Calculated properties

HSE06 hybrid DFT gives Bi3SbIn4O12 [Pm] a conventional cell volume (20 atoms) of 272.2 Å³.